Computed values

According to HSE06, ZnMnSe₂ (Pmn2₁) has a unit cell volume of 196.0 Å³, a number of formula units Z of 2 and a volume per atom of 24.50 Å³.

At the optB86b-vdW level, CuCoSn₄ (I422) shows a unit cell volume of 232.5 Å³ and a number of formula units Z of 2.

At the r2SCAN+rVV10 level, Ga₂O₂(SeO₃) (P1) shows a unit cell volume (16 atoms) of 201.0 Å³ and a volume per atom of 12.56 Å³.

According to r2SCAN+rVV10, LiMnSb (P4/nmm) has a unit cell volume (6 atoms) of 116.5 Å³.

According to r2SCAN, AcGaO₃ (R3̄c) has a unit cell volume (hexagonal axes, 30 atoms) of 369.6 Å³.

At the r2SCAN+rVV10 level, CaY₂Sb₂Te (I4/mmm) shows a unit cell volume (12 atoms) of 363.1 Å³.

At the PET-OMAD-S (machine-learned potential) level, Ta2W2Nb (I4mm) shows a unit cell volume of 167.5 Å³ and a number of formula units Z of 2.

At the r2SCAN level, K₂ThW₃O₁₂ (R3̄m) shows a unit cell volume (hexagonal axes, 54 atoms) of 898.6 Å³ and a volume per atom of 16.64 Å³.

At the r2SCAN level, HgCdO2 (C2/m) shows a unit cell volume of 129.9 Å³ and a number of formula units Z of 2.

At the TPSS level, rock-salt ZrC (Fm-3m) shows a unit cell volume of 104.4 Å³ and a number of formula units Z of 4.

At the r2SCAN level, rock-salt SnTe (Fm-3m) shows a unit cell volume of 258.5 Å³ and a number of formula units Z of 4.

According to r2SCAN, SrCa₂Fe₆As₆ (C2/m) has a unit cell volume (30 atoms) of 572.1 Å³.

According to r2SCAN+rVV10, NiCrSe₂ (P2₁/c) has a unit cell volume (Z = 4) of 303.7 Å³ and a volume per atom of 18.98 Å³.

At the r2SCAN+rVV10 level, Cu₃Se₂S (P6₃/mmc) shows a unit cell volume of 220.7 Å³, a number of atoms in the cell of 12 and a volume per atom of 18.39 Å³.

At the r2SCAN level, cesium niobate (R3m) shows a unit cell volume (hexagonal axes, Z = 3) of 230.6 Å³.

According to PBEsol, Mo5Cr (C2/m) has a unit cell volume (12 atoms) of 176.2 Å³.